When Na₂BiMoF₈ in P2/m is calculated with r²SCAN+U, the field gradient Vzz (Na) is 1.02 ×10²¹ V/m², the field gradient's asymmetry (Na) is 0.04, the quadrupole coupling size (Na) is 2.55 MHz, the highest NQR line (Na) is 1.28 MHz, the field gradient Vzz (Bi) is 20.1 ×10²¹ V/m² and the field gradient's asymmetry (Bi) is 0.18. When Sr₃La₃ScSe₈ in R-3m is calculated with r²SCAN+rVV10, the field gradient Vzz (Sr) is -1.79 ×10²¹ V/m², the field gradient's asymmetry (Sr) is 0.86, the quadrupole coupling size (Sr) is 13.2 MHz, the highest NQR line (Sr) is 2.06 MHz, the field gradient Vzz (La) is -3.46 ×10²¹ V/m² and the field gradient's asymmetry (La) is 0.39. When Ca₆CuAu₃ in P2₁/m is calculated with r²SCAN, the field gradient Vzz (Cu) is -2.01 ×10²¹ V/m², the field gradient's asymmetry (Cu) is 0.81, the quadrupole coupling size (Cu) is 10.7 MHz and the highest NQR line (Cu) is 5.91 MHz. When BaLaS₂ in P6₃/mmc is calculated with r²SCAN+rVV10, the field gradient Vzz (Ba) is -7.31 ×10²¹ V/m², the field gradient's asymmetry (Ba) is 0.00, the quadrupole coupling size (Ba) is 41.7 MHz, the highest NQR line (Ba) is 20.9 MHz, the field gradient Vzz (La) is 2.09 ×10²¹ V/m² and the field gradient's asymmetry (La) is 0.00. We ran r²SCAN on WMoB₂ in Pmc2₁ and found that its field gradient Vzz (W) is -2.07 ×10²¹ V/m², its field gradient's asymmetry (W) is 0.16, its field gradient Vzz (Mo) is -1.62 ×10²¹ V/m², its field gradient's asymmetry (Mo) is 0.23, its quadrupole coupling size (Mo) is 0.862 MHz and its highest NQR line (Mo) is 0.256 MHz. When Ba₂TeSe₄ in P2₁/m is calculated with r²SCAN+rVV10, the field gradient Vzz (Te) is -28.1 ×10²¹ V/m² and the field gradient's asymmetry (Te) is 0.30. We ran r²SCAN on Mg4Au2Zn in R-3m and found that its field gradient Vzz (Zn) is -0.05 ×10²¹ V/m², its field gradient's asymmetry (Zn) is 0.00, its quadrupole coupling size (Zn) is 0.147 MHz and its highest NQR line (Zn) is 0.044 MHz. When Cs₂Pd₂ThTe₄ in C2/m is calculated with r²SCAN+rVV10, the field gradient Vzz (Cs) is -6.72 ×10²¹ V/m², the field gradient's asymmetry (Cs) is 0.24, the quadrupole coupling size (Cs) is 0.557 MHz, the highest NQR line (Cs) is 0.119 MHz, the field gradient Vzz (Pd) is -9.21 ×10²¹ V/m² and the field gradient's asymmetry (Pd) is 0.92. When Pt₂ZnAl in P4/mmm is calculated with r²SCAN, the field gradient Vzz (Zn) is -2.51 ×10²¹ V/m², the field gradient's asymmetry (Zn) is 0.00, the quadrupole coupling size (Zn) is 7.40 MHz, the highest NQR line (Zn) is 2.22 MHz, the field gradient Vzz (Al) is -0.82 ×10²¹ V/m² and the field gradient's asymmetry (Al) is 0.00. We ran r²SCAN on V2RhPt5 in Amm2 and found that its field gradient Vzz (Rh) is 3.53 ×10²¹ V/m². We ran r²SCAN on LaGaSn₂ in P4/mmm and found that its field gradient Vzz (La) is 1.78 ×10²¹ V/m², its field gradient's asymmetry (La) is 0.00, its quadrupole coupling size (La) is 8.87 MHz, its highest NQR line (La) is 1.90 MHz, its field gradient Vzz (Ga) is 6.18 ×10²¹ V/m² and its field gradient's asymmetry (Ga) is 0.00. When Sc₃Sb₂S in P-3m1 is calculated with r²SCAN, the field gradient Vzz (Sb) is -0.89 ×10²¹ V/m², the field gradient's asymmetry (Sb) is 0.00, the quadrupole coupling size (Sb) is 11.7 MHz, the highest NQR line (Sb) is 3.52 MHz, the field gradient Vzz (S) is -2.53 ×10²¹ V/m² and the field gradient's asymmetry (S) is 0.00. When Ti2Fe3Si4 in Cmce is calculated with r²SCAN, the field gradient Vzz (Ti) is -3.51 ×10²¹ V/m², the field gradient's asymmetry (Ti) is 1, the quadrupole coupling size (Ti) is 21.0 MHz and the highest NQR line (Ti) is 4.01 MHz. When Na₄AgAuAs₂ in C2/m is calculated with r²SCAN, the field gradient Vzz (Na) is -0.67 ×10²¹ V/m², the field gradient's asymmetry (Na) is 0.06, the quadrupole coupling size (Na) is 1.68 MHz, the highest NQR line (Na) is 0.838 MHz, the field gradient Vzz (Ag) is -19.7 ×10²¹ V/m² and the field gradient's asymmetry (Ag) is 0.53. When Cs₃YTh₂S₆ in C2/m is calculated with r²SCAN+rVV10, the field gradient Vzz (Y) is 1.29 ×10²¹ V/m², the field gradient's asymmetry (Y) is 0.04, the field gradient Vzz (Th) is 11.8 ×10²¹ V/m², the field gradient's asymmetry (Th) is 0.01, the quadrupole coupling size (Th) is 887 MHz and the highest NQR line (Th) is 266 MHz. When Fr₃OI in P6₃/mmc is calculated with r²SCAN+rVV10, the field gradient Vzz (I) is -0.76 ×10²¹ V/m², the field gradient's asymmetry (I) is 0.00, the quadrupole coupling size (I) is 12.6 MHz and the highest NQR line (I) is 3.78 MHz. We ran r²SCAN on Zr2Fe3Ge in P63/mmc and found that its field gradient Vzz (Zr) is -2.68 ×10²¹ V/m², its field gradient's asymmetry (Zr) is 0.00, its quadrupole coupling size (Zr) is 11.4 MHz, its highest NQR line (Zr) is 3.42 MHz, its field gradient Vzz (Fe) is -4.18 ×10²¹ V/m² and its field gradient's asymmetry (Fe) is 0.45. When Ra₂PbSe₃ in Immm is calculated with r²SCAN+rVV10, the field gradient Vzz (Ra) is 5.03 ×10²¹ V/m², the field gradient's asymmetry (Ra) is 0.95, the field gradient Vzz (Pb) is 10.4 ×10²¹ V/m² and the field gradient's asymmetry (Pb) is 0.18. When Ti₃Cr₂Si₃ in P6₃/mcm is calculated with r²SCAN, the field gradient Vzz (Ti) is 1.34 ×10²¹ V/m², the field gradient's asymmetry (Ti) is 0.48, the quadrupole coupling size (Ti) is 7.99 MHz, the highest NQR line (Ti) is 1.67 MHz, the field gradient Vzz (Cr) is -2.20 ×10²¹ V/m² and the field gradient's asymmetry (Cr) is 0.00. We ran r²SCAN on Ti₂AgGa₃ in Imm2 and found that its field gradient Vzz (Ti) is -6.36 ×10²¹ V/m², its field gradient's asymmetry (Ti) is 0.02, its quadrupole coupling size (Ti) is 38.0 MHz, its highest NQR line (Ti) is 8.14 MHz, its field gradient Vzz (Ag) is 2.19 ×10²¹ V/m² and its field gradient's asymmetry (Ag) is 0.11. We ran r²SCAN+rVV10 on Y₄GaTe₂S in P2/m and found that its field gradient Vzz (Ga) is 1.94 ×10²¹ V/m², its field gradient's asymmetry (Ga) is 0.52, its quadrupole coupling size (Ga) is 8.01 MHz, its highest NQR line (Ga) is 4.18 MHz, its field gradient Vzz (S) is -1.13 ×10²¹ V/m² and its field gradient's asymmetry (S) is 0.41. When MnAlCr2Se6 in R3 is calculated with r²SCAN, the field gradient Vzz (Mn) is 0.00 ×10²¹ V/m², the field gradient Vzz (Al) is 0.47 ×10²¹ V/m², the field gradient's asymmetry (Al) is 0.00, the quadrupole coupling size (Al) is 1.66 MHz and the highest NQR line (Al) is 0.499 MHz. We ran r²SCAN on CeNF in P4/nmm and found that its field gradient Vzz (Ce) is 7.37 ×10²¹ V/m², its field gradient's asymmetry (Ce) is 0.00, its field gradient Vzz (N) is 0.036 ×10²¹ V/m², its field gradient's asymmetry (N) is 0.00, its quadrupole coupling size (N) is 0.018 MHz and its highest NQR line (N) is 0.013 MHz. We ran r²SCAN on Cu₈Se₃S₃ in R-3m and found that its field gradient Vzz (Se) is 18.0 ×10²¹ V/m² and its field gradient's asymmetry (Se) is 0.21. When Ir₂CrGe in I4/mmm is calculated with r²SCAN, the field gradient Vzz (Cr) is -1.63 ×10²¹ V/m², the field gradient's asymmetry (Cr) is 0.00, the quadrupole coupling size (Cr) is 5.92 MHz, the highest NQR line (Cr) is 2.96 MHz, the field gradient Vzz (Ge) is 1.06 ×10²¹ V/m² and the field gradient's asymmetry (Ge) is 0.00. When HfCo12B6 in R-3m is calculated with r²SCAN, the field gradient Vzz (Hf) is -16.6 ×10²¹ V/m², the field gradient's asymmetry (Hf) is 0.00, the quadrupole coupling size (Hf) is 1355 MHz, the highest NQR line (Hf) is 290 MHz, the field gradient Vzz (B) is 0.84 ×10²¹ V/m² and the field gradient's asymmetry (B) is 0.70. When La₅Cu₂Sn in I4/mcm is calculated with r²SCAN, the field gradient Vzz (Cu) is -3.39 ×10²¹ V/m², the field gradient's asymmetry (Cu) is 0.51, the quadrupole coupling size (Cu) is 18.0 MHz, the highest NQR line (Cu) is 9.40 MHz, the field gradient Vzz (Sn) is -7.19 ×10²¹ V/m² and the field gradient's asymmetry (Sn) is 0.00. We ran r²SCAN+rVV10 on C5H11NO in Fdd2 and found that its field gradient Vzz (O) is 15.3 ×10²¹ V/m², its field gradient's asymmetry (O) is 0.94, its quadrupole coupling size (O) is 9.50 MHz, its highest NQR line (O) is 2.54 MHz, its field gradient Vzz (N) is -8.81 ×10²¹ V/m² and its field gradient's asymmetry (N) is 0.31. We ran r²SCAN on VMoAu in C2/m and found that its field gradient Vzz (V) is -1.47 ×10²¹ V/m², its field gradient's asymmetry (V) is 0.85, its quadrupole coupling size (V) is 1.85 MHz, its highest NQR line (V) is 0.366 MHz and its field gradient Vzz (Mo) is -1.60 ×10²¹ V/m². We ran r²SCAN on Ba₆IrPt in R-3 and found that its field gradient Vzz (Ba) is -8.10 ×10²¹ V/m², its field gradient's asymmetry (Ba) is 0.37, its quadrupole coupling size (Ba) is 46.2 MHz and its highest NQR line (Ba) is 23.6 MHz. When SrPdO2 in Cmme is calculated with r²SCAN, the field gradient Vzz (Sr) is -5.26 ×10²¹ V/m², the field gradient's asymmetry (Sr) is 0.65, the quadrupole coupling size (Sr) is 38.8 MHz and the highest NQR line (Sr) is 6.24 MHz. When C₃H₁₁NO₇P₂Zn in P-1 is calculated with r²SCAN+rVV10, the field gradient Vzz (N) is -3.37 ×10²¹ V/m², the field gradient's asymmetry (N) is 0.31, the quadrupole coupling size (N) is 1.67 MHz, the highest NQR line (N) is 1.38 MHz, the field gradient Vzz (Zn) is -2.90 ×10²¹ V/m² and the field gradient's asymmetry (Zn) is 0.97.